Calculated properties

Formula  Symmetry  System  measured  Functional  Calculated direct gap Eg,dir [eV]
(11-20) trigonal Cs2PtF6 surface  P-3m1  12.4 Å slab  -  TM  2.521
rhombohedral SrPbF6  R-3m  at the lattice parameters of SrGeF6  -  GLLB-SC  6.499
trigonal Na2ThAs2  P-3m1  -  -  PBEsol+SOC  1.420
(100) orthorhombic CdHg2Zn2Se5 surface  Imm2  8.3 Å slab  -  vdW-DF2  1.034
rhombohedral Zn2Sc3AlO8  R-3m  -  -  DFT-HSE06  5.028
rhombohedral CdB2TiO6  R-3  -  -  DFT-PBEsol  2.884
BiOF  R-3m  -  BiOF (P4/nmm): band gap 3.6 eV (direct)  mTASK  4.730